Formula, Space group, Case, Method, Remark, Result
TiFeI₄, "P3̄m1, #164", "double counting: fixed, kelvin: 600", PBEsol+DMFT at 600 K with a fixed double counting, -, "magnetic ions' share of the states at the poorer edge of the gap by DMFT, taken as 0 if there is no gap or a wide band sets it 15 %"
Y3Cu7S8, P3m1, -, GGA-PBE, -, formation energy -0.95 eV per atom
LiSi, P4/mmm, -, r²SCAN, -, net magnetic moment 0.00 μB per atom
CoNiLi₃O₅, "C2/m, #12", -, "a learned potential, quasi-harmonic to first order, on a structure that the potential relaxed and DFT didn't", -, mean linear thermal expansion at 300 K by a learned potential 12.9 10⁻⁶/K; mean linear thermal expansion from 300 to 1000 K by a learned potential 16.0 10⁻⁶/K; mean Grüneisen parameter at 300 K by a learned potential 1.39; thermal pressure coefficient at 300 K by a learned potential 5.12 MPa/K
CuY₂Te₃Cl, "P3m1, #156", -, r²SCAN, -, formation energy -1.44 eV per atom
delafossite CoCuO₂, -, -, r2SCAN+U, -, Debye mean of the sound speeds 3.80 km/s; highest sound speed in any direction 9.41 km/s; lowest sound speed in any direction 2.45 km/s; acoustic impedance of a polycrystal 45.0 MRayl; least lattice thermal conductivity at 300 K by Cahill's model 1.33 W/(m K)
CaK₂H₂Cl₂, "P4/mmm, #123", -, MS2, -, calculated band gap 4.05 eV
InAlTe3, Cc, -, HSE06, -, calculated least direct gap 1.86 eV
TiZnAl, Imma, -, r²SCAN, the magnetic order is undecided, largest atomic moment 0.69 μB; magnetisation 0.00 T; size of the spin polarisation at Fermi level 0.0 %; lead of parallel spins over the best other order -4 meV per magnetic atom
Pt₃Y₄Si, "Pmc2₁, #26", -, r²SCAN, -, density 9.03 g/cm³; energy above competing phases 29 meV/atom; cohesive energy 5.98 eV/atom; states at Fermi level 0.67 per eV per atom
ordered Mg₀.₅Hg₀.₂₅Cd₀.₂₅, "Pmm2, #25", -, "phonons alone in PBEsol, at 300 K", -, mean free path of electrons at 300 K 15.9 nm
ScNaSbBr, "P4/mmm, #123", non-spin-polarized, r²SCAN, -, bulk modulus 40 GPa